According to r²SCAN, orthorhombic InGa2Sn (Pmmn) has a colour CIELAB (L*) of 95, a colour CIELAB (a*) of 0.00, a colour CIELAB (b*) of 0.00 and a colour CIELAB (C*) of 0.00.

At the r²SCAN level, WC-type RuB shows a colour CIELAB (L*) of 73, a colour CIELAB (a*) of 2, a colour CIELAB (b*) of 4 and a colour CIELAB (C*) of 4.

At the r²SCAN level, Pd5Pt4Au (P4/mmm) shows a colour CIELAB (L*) of 88, a colour CIELAB (a*) of 1, a colour CIELAB (b*) of 4 and a colour CIELAB (C*) of 4.

At the r²SCAN+rVV10 level, orthorhombic RbNaPdSb2 (Cmcm) shows a colour CIELAB (L*) of 77, a colour CIELAB (a*) of 0.00, a colour CIELAB (b*) of 12 and a colour CIELAB (C*) of 12.

At the r²SCAN level, hexagonal Hf4C2SbP (P-6m2) shows a colour CIELAB (L*) of 77, a colour CIELAB (a*) of 3, a colour CIELAB (b*) of 7 and a colour CIELAB (C*) of 8.

According to r²SCAN, rhombohedral Y4MgZnAl2 (R-3m) has a colour CIELAB (L*) of 80, a colour CIELAB (a*) of 2, a colour CIELAB (b*) of 0.00 and a colour CIELAB (C*) of 2.

At the r²SCAN level, hexagonal UNi2Al3 (P6/mmm) shows a colour CIELAB (L*) of 77, a colour CIELAB (a*) of 2, a colour CIELAB (b*) of 6 and a colour CIELAB (C*) of 6.

According to r²SCAN, famatinite-type Cu3AsSe4 has a colour CIELAB (L*) of 65, a colour CIELAB (a*) of -1, a colour CIELAB (b*) of -1 and a colour CIELAB (C*) of 2.

According to r²SCAN, rhombohedral Sc2InN (R-3m) has a colour CIELAB (L*) of 74, a colour CIELAB (a*) of 0.00, a colour CIELAB (b*) of 4 and a colour CIELAB (C*) of 4.

According to r²SCAN, rhombohedral YSc3Ni4 (R-3m) has a colour CIELAB (L*) of 69, a colour CIELAB (a*) of 3, a colour CIELAB (b*) of 0.00 and a colour CIELAB (C*) of 3.

According to r²SCAN, cubic BaSrSn4 (F-43m) has a colour CIELAB (L*) of 85, a colour CIELAB (a*) of 1, a colour CIELAB (b*) of 12 and a colour CIELAB (C*) of 12.

According to r²SCAN, tetragonal LaScAu (P4/nmm) has a colour CIELAB (L*) of 81, a colour CIELAB (a*) of -5, a colour CIELAB (b*) of 10 and a colour CIELAB (C*) of 11.

At the r²SCAN level, tetragonal Ti2NiZn (P4mm) shows a colour CIELAB (L*) of 81, a colour CIELAB (a*) of -5, a colour CIELAB (b*) of 5 and a colour CIELAB (C*) of 7.

According to r²SCAN, NiCu2Au (P4/mmm) has a colour CIELAB (L*) of 84, a colour CIELAB (a*) of 0.00, a colour CIELAB (b*) of 5 and a colour CIELAB (C*) of 5.

At the r²SCAN level, monoclinic Sc4RhPd5 (C2/m) shows a colour CIELAB (L*) of 75, a colour CIELAB (a*) of 1, a colour CIELAB (b*) of 5 and a colour CIELAB (C*) of 5.

According to r²SCAN, Ca2Zn3Ga4Al (P-4m2) has a colour CIELAB (L*) of 80, a colour CIELAB (a*) of 0.00, a colour CIELAB (b*) of 2 and a colour CIELAB (C*) of 2.

According to r²SCAN, tetragonal La4Ni (I4/m) has a colour CIELAB (L*) of 84, a colour CIELAB (a*) of -1, a colour CIELAB (b*) of 1 and a colour CIELAB (C*) of 2.

According to r²SCAN, C15 ZrV2 (Fd-3m) has a colour CIELAB (L*) of 83, a colour CIELAB (a*) of 1, a colour CIELAB (b*) of 1 and a colour CIELAB (C*) of 2.

At the r²SCAN level, orthorhombic Hf3SiN (Cmcm) shows a colour CIELAB (L*) of 75, a colour CIELAB (a*) of 0.00, a colour CIELAB (b*) of 4 and a colour CIELAB (C*) of 4.

At the r²SCAN level, hexagonal YRh3 (P63/mmc) shows a colour CIELAB (L*) of 85, a colour CIELAB (a*) of -1, a colour CIELAB (b*) of 5 and a colour CIELAB (C*) of 6.

At the r²SCAN level, monoclinic Ca4Ag5Zn2 (P2/m) shows a colour CIELAB (L*) of 88, a colour CIELAB (a*) of -3, a colour CIELAB (b*) of 5 and a colour CIELAB (C*) of 5.

At the r²SCAN level, tetragonal Sc2AgAu3 (P4mm) shows a colour CIELAB (L*) of 77, a colour CIELAB (a*) of -4, a colour CIELAB (b*) of 3 and a colour CIELAB (C*) of 5.

According to r²SCAN, orthorhombic MgAuZn2 (Cmcm) has a colour CIELAB (L*) of 91, a colour CIELAB (a*) of -3, a colour CIELAB (b*) of 2 and a colour CIELAB (C*) of 3.

At the r²SCAN level, rhombohedral Sc2SbP (R-3m) shows a colour CIELAB (L*) of 69, a colour CIELAB (a*) of 0.00, a colour CIELAB (b*) of -6 and a colour CIELAB (C*) of 6.